We ran r²SCAN on orthorhombic Ga₃Pd₅ (space group Cmmm) and found that its mean atoms-in-molecules (AIM) basin volume for Pd is 16.1 Å^3 and its mean atoms-in-molecules (AIM) basin volume for Ga is 12.0 Å^3.